First-principles data

formula; symmetry; theory; remark; result
KBaNiGa; Cmcm; r2SCAN meta-GGA; -; net magnetic moment 0.43 μB/formula unit
monoclinic Pd4AuBi; C2/m, #12; r2SCAN meta-GGA; -; magnetic moment per formula unit 0.00 μB
tetragonal Sc4CoP; P4/mcc, #124; DFT (PBE); -; total magnetic moment per formula unit 0.00 μB
BeSiN2; P41212; HSE06 hybrid DFT; -; net magnetic moment 0.00 μB per formula unit
trigonal LiPbBO3; P3, #143; r2SCAN meta-GGA; -; total magnetic moment 0.00 μB per formula unit
Ti5Sb3N; P63/mcm; r2SCAN meta-GGA; the magnetic order is undecided; magnetic moment 0.58 μB/formula unit
RhPt4Ga3; Pbam; DFT (PBE); -; magnetic moment per formula unit 0.00 μB
monoclinic LaBiO2; P2_1/m, #11; r2SCAN+rVV10; -; total magnetic moment per formula unit 0.00 μB
tetragonal CaInN; P4/nmm, #129; r2SCAN+rVV10; -; net moment per formula unit 0.00 μB
Ruddlesden-Popper barium orthoplumbate; I4/mmm, #139; r2SCAN+rVV10; -; net magnetic moment 0.00 μB/formula unit
rhombohedral cesium dititanate (Cs2Ti2O5); R32, #155; r2SCAN meta-GGA; -; net moment per formula unit 0.00 μB
orthorhombic RaPbSi; Pmn2_1, #31; r2SCAN meta-GGA; -; magnetic moment 0.00 μB/formula unit